BaSrCa2Ag2 [Amm2], 1 + 1 superlattice by r²SCAN -> mean distance from Ba to its 14 nearest neighbours 3.838 Å